First-principles data

r2SCAN run on tetragonal Sn2ClF5 in I4mm, no. 107, with the lattice vectors of Pb2ClF5 (remark: without LO-TO splitting) finished: highest zone-center phonon frequency = 531 cm-1
PBEsol run on monoclinic CrHf7N4 in Pm, no. 6 finished: bulk modulus = 187 GPa
MACE-MPA-0 (machine-learned potential) run on hexagonal CaCdOS in P63mc, no. 186 finished: bulk modulus = 68 GPa
r2SCAN run on cubic TiMnFe4 in F-43m, no. 216 finished: formation energy = -0.12 eV/atom
r2SCAN run on monoclinic Zr2Sb in C2/m, no. 12 finished: formation energy = -0.73 eV/atom
HSE06 run on cubic NaAg3HfSe4 in P-43m, no. 215 finished: calculated least direct gap = 2.63 eV, calculated band gap with spin-orbit coupling = 2.10 eV, calculated least direct gap with spin-orbit coupling = 2.60 eV
r²SCAN with HSE06 band edges run on orthorhombic LiZn(CO3)(OH) in Pmn21, no. 31, Li vacancy (V_Li) (remark: further charges may be stable) finished: zero phonon line (electron capture at charge 0) = 4.01 eV, relaxation energy (electron capture at charge 0) = 1.33 eV, mean phonon energy (electron capture at charge 0) = 102 meV, lower bound on the Huang Rhys factor (electron capture at charge 0) = 13.1, classical barrier to nonradiative capture (electron capture at charge 0) = 1.35 eV, emission peak if radiative (electron capture at charge 0) = 2.68 eV
r2SCAN run on tetragonal Mn2Co2IrPtGa2 in P-4m2, no. 115 finished: elastic constant (C11) = 324 GPa, elastic constant (C12) = 77.9 GPa, elastic constant (C13) = 162 GPa, elastic constant (C33) = 241 GPa, elastic constant (C44) = 122 GPa, elastic constant (C66) = 36.2 GPa
r²SCAN+U run on orthorhombic FeAlO3 in Pna21, no. 33, at T = 600 K finished: lattice thermal conductivity within one 100 nm grain (a) = 3.7 W/(m K), lattice thermal conductivity within one 100 nm grain (b) = 2.9 W/(m K), lattice thermal conductivity within one 100 nm grain (c) = 3.0 W/(m K)
r2SCAN run on Ca2Ir2B in Immm finished: resistivity times mean free path along worst axis = 49.8 ×10⁻¹⁶ Ω m²
optB86b-vdW run on monoclinic AuPbCl3 in Pm, no. 6 finished: formation energy = -0.81 eV/atom
PBEsol run on trigonal Cs2PtTeO6 in P-3m1, no. 164 finished: bulk modulus = 35 GPa
PET-OMAD-S (machine-learned potential) run on orthorhombic Cu2GeS2Te in Imm2, no. 44 finished: bulk modulus = 71 GPa
r²SCAN+rVV10 run on cubic BaPt4Bi12 in Im-3, no. 204 finished: elastic constant (C11) = 114 GPa, elastic constant (C12) = 56.0 GPa, elastic constant (C44) = 13.4 GPa
rev-vdW-DF2 run on trigonal ordered SnS1.2Te0.8 in P3m1, no. 156, under biaxial strain of +1.6% in the (0001) plane, other dimensions fixed finished: calculated band gap = 0.00 eV
r2SCAN run on rhombohedral MgSeO3 in R-3, no. 148 finished: lattice thermal conductivity in its best direction at 300 K by the Boltzmann equation in r2SCAN = 3.18 W/(m K)
r2SCAN run on cubic Rb2LiMoF6 in Fm-3m, no. 225 finished: formation energy = -2.96 eV/atom
r2SCAN run on Bi2GeO5 in Pnma finished: electron Frohlich coupling = 2.39, electron polaron binding = 126 meV, electron polaron mass = 1.0 m_e, hole Frohlich coupling = 4.23, hole polaron binding = 224 meV, mean longitudinal polar phonon = 52 meV
r2SCAN run on MgIr2Zn3Ge2 in P3m1 finished: absorption of a small sphere in water (400 to 700 nm) = 13 μm²/μm³, absorption of a small sphere in water (700 to 1350 nm) = 5.5 μm²/μm³
r2SCAN run on anti-Ruddlesden–Popper Ca4As2O (101) surface in I4/mmm, no. 139, Ca termination above As, from the bulk band edges finished: surface electron affinity = 1.46 eV
r²SCAN+SOC run on rhombohedral Hf(SeO3)2 in R3, no. 146 finished: valence spin splitting = 5 meV, valence spin splitting coefficient α = 0.09 eV Å, conduction spin splitting = 170 meV
r2SCAN run on trigonal Y2PdPt3Al2 in P3m1, no. 156 finished: nearest neighbours (Pt–Al) = 2.57 Å, nearest neighbours (Pd–Al) = 2.63 Å, nearest neighbours (Y–Pt) = 2.92 Å
r2SCAN run on tetragonal CaPt5P in P4/mmm, no. 123 finished: mean Bader basin volume (Ca) = 10.3 Å³, mean Bader basin volume (Pt) = 18.3 Å³, mean Bader basin volume (P) = 10.9 Å³
PET-MAD-S 1.6 (machine-learned potential) run on triclinic CuAgCdGeSe2Te2 in P1, no. 1 finished: formation energy = -0.30 eV/atom
HSE06 run on hexagonal KAgF2 in P63/mmc, no. 194, +1.5% (11-20) biaxial strain finished: calculated band gap = 3.58 eV
PBEsol+DMFT run on RuFe2ZnC in P4/mmm, at 5 GPa finished: largest lasting moment of a d shell in the paramagnet = 1.309 μB, largest instantaneous moment of a d shell = 2.046 μB, mass enhancement of the quasiparticles = 3.465
BLYP run on monoclinic RhNiCu2 in C2/m, no. 12 (remark: doubtful: it includes the strain energy of another functional's geometry) finished: formation energy = 0.11 eV/atom
r2SCAN run on SrCaPd2Ga4 in Amm2 finished: elastic constant (C11) = 82.9 GPa, elastic constant (C12) = 70.9 GPa, elastic constant (C13) = 26.7 GPa, elastic constant (C22) = 127 GPa, elastic constant (C23) = 43.5 GPa, elastic constant (C33) = 61.8 GPa
r²SCAN+U run on NiTe2O5 in Pnma finished: density = 5.68 g/cm³, energy above competing phases = 8 meV/atom; vs experimental value: density 5.71 g/cm³ (single crystal)
r²SCAN+rVV10 run on rhombohedral La8IrSe4S3 in R-3m, no. 166 finished: band centre from the Fermi level (filled shells, Se 4p) = -4.15 eV, electrons per atom (filled shells, S 3p) = 4.5, band centre from the Fermi level (filled shells, S 3p) = -4.53 eV
r2SCAN run on CaRhAs in I4/mmm (remark: metallic, and in good metals electrons carry most of the heat) finished: bulk over shear modulus = 1.73, longitudinal sound speed = 4.83 km/s, transverse sound speed = 2.76 km/s, mean sound speed = 3.07 km/s, Debye temperature = 339 K, minimum lattice thermal conductivity = 0.79 W/(m K)
r2SCAN run on CaMgZn in Cmcm finished: interband ε2 (3 eV) = 4.2, interband ε2 (5 eV) = 3.0